Simulation summary

When CdTa2O6 in C2/m is calculated with LDA, the conventional cell volume is 231.2 Å³ and the number of atoms in the cell is 18.
When ZrCaN$_2$ in Imma, no. 74 is calculated with GGA-PBEsol, the conventional cell volume is 410.1 Å³, the number of formula units Z is 8 and the volume per atom is 12.82 Å³.